Simulation summary

At the vdW-DF-C09 level, CoNi₂RuSi₂ (space group Pmn2₁, orthorhombic) (remark: doubtful) shows a cell volume (12 atoms) of 136.0 Å³.
At the GGA-PBEsol level, CNNb₂Ru₂ (space group Pm, monoclinic) shows a volume of the unit cell of 72.85 Å³ and a number of formula units Z of 1.
At the vdW-DF-C09 level, BiGeSbSe₄ (space group R3m, rhombohedral) shows a volume of the unit cell (hexagonal axes) of 532.3 Å³ and a number of formula units Z of 3.
At the GGA-PBEsol level, Mn₃PtRh₂ (space group P3̄m1, trigonal) shows a unit cell volume (Z = 2) of 165.2 Å³.
According to PET-MAD-S 1.6 (machine-learned potential), Ba₂Cl₃Hf₂N₃ (space group P4̄m2, tetragonal) has a conventional cell volume (Z = 1) of 210.9 Å³.
At the HSE level, F₇Mo₂Na (space group Fm3̄m, cubic) shows a cell volume V (Z = 4) of 541.6 Å³.
At the GGA-PBEsol level, cubic perovskite O₃SrTa (space group Pm3̄m, cubic) shows a unit cell volume of 65.09 Å³ and a number of formula units Z of 1.
At the HSE level, B₃N₈P₃ (space group Cc, monoclinic) shows a cell volume V of 458.1 Å³, a number of formula units Z of 4 and a volume per atom of 8.180 Å³.
At the r²SCAN level, Cu₂MgS₂Se₂Si (space group C2, monoclinic) shows a unit cell volume (16 atoms) of 322.9 Å³ and a volume per atom of 20.18 Å³.
According to GGA-PBEsol, Sn3Pb6Si (space group R3m) has a unit cell volume (hexagonal axes) of 1111 Å³, a number of formula units Z of 3 and a volume per atom of 37.03 Å³.
According to PET-OMAD-S (machine-learned potential), GePZr₃ (space group P1̄, triclinic) has a unit cell volume (Z = 4) of 393.2 Å³ and a volume per atom of 19.66 Å³.
According to PBE+D3(BJ), AlBi₂Cl₂Pd₃ (space group I4̄m2, tetragonal) has a unit cell volume of 348.5 Å³, a number of atoms in the cell of 16 and a volume per atom of 21.78 Å³.
According to SevenNet-l3i5 (machine-learned potential), Al₂PSb (space group R3m, rhombohedral) has a unit-cell volume (hexagonal axes) of 603.7 Å³, a number of formula units Z of 6 and a volume per atom of 25.16 Å³.
According to vdW-DF-C09, AlZr (space group P4/mmm, tetragonal) has a conventional cell volume (2 atoms) of 38.00 Å³.
According to PET-MAD-S 1.6 (machine-learned potential), Si (space group I4/mmm, tetragonal) has a volume of the unit cell of 28.06 Å³, a number of atoms in the cell of 2 and a volume per atom of 14.03 Å³.
According to SevenNet-l3i5 (machine-learned potential), Nb₂O₈Pd₃ (space group P1̄, triclinic) has a unit-cell volume of 178.5 Å³ and a number of formula units Z of 1.
At the r²SCAN+rVV10 level, BiSeY₂ (space group R3̄m, rhombohedral) shows a volume of the conventional unit cell (hexagonal axes, 12 atoms) of 327.0 Å³.
At the GGA-PBEsol level, Li₃S₄Ta (space group P4̄3m, cubic) shows a unit cell volume (Z = 1) of 218.2 Å³ and a volume per atom of 27.27 Å³.
According to PBE+D3(BJ), Hg₂O₅SnSr (space group P3m1, trigonal) has a unit cell volume of 127.3 Å³, a number of atoms in the cell of 9 and a volume per atom of 14.15 Å³.
At the r²SCAN+rVV10 level, Ba4PbBr3 (space group I4/mmm) shows a unit cell volume of 623.4 Å³ and a number of atoms in the cell of 16.
According to GGA-PBEsol, Al₂Cu₂NiPtTi₂ (space group P4̄m2, tetragonal) has a unit cell volume (Z = 1) of 107.5 Å³.
According to optB88-vdW, CuPt₅ (space group P6̄2m, hexagonal) has a unit cell volume (6 atoms) of 91.99 Å³.
According to GFN1-xTB (tight binding), CSi₃ (space group P3, trigonal) has a unit cell volume of 191.2 Å³ and a number of formula units Z of 3.
At the GGA-PBEsol level, CdMgPbS₄Sn (space group I4̄, tetragonal) shows a cell volume V of 454.6 Å³, a number of formula units Z of 2 and a volume per atom of 28.41 Å³.
At the GGA-PBEsol level, Pb₃SSeTe (space group Imm2, orthorhombic) shows a cell volume V (12 atoms) of 350.0 Å³.
At the r²SCAN level, C₃Hf₂Nb₃Ti (space group R3, rhombohedral) shows a conventional cell volume (hexagonal axes, Z = 3) of 393.7 Å³.
According to RPBE, tremolite Ca₂H₂Mg₅O₂₄Si₈ has a unit-cell volume of 983.2 Å³ and a number of formula units Z of 2.
According to r²SCANh, HgInNO (space group Pmc21) has a unit cell volume of 132.1 Å³ and a number of formula units Z of 2.
According to r²SCAN, Hf₄Ru₅Ti (space group P4/mmm, tetragonal) has a unit cell volume (10 atoms) of 163.8 Å³.
According to r²SCAN, AgNaSe (space group Pca2₁, orthorhombic) has a unit cell volume of 290.0 Å³, a number of formula units Z of 4 and a volume per atom of 24.17 Å³.
At the PET-OMat-S (machine-learned potential) level, Al₂In₂P₃Sb (space group Amm2, orthorhombic) shows a unit cell volume of 410.0 Å³ and a number of atoms in the cell of 16.
At the PET-OMat-S (machine-learned potential) level, CaFe₂P₂ (space group I4/mmm, tetragonal) shows a unit cell volume of 144.5 Å³ and a number of atoms in the cell of 10.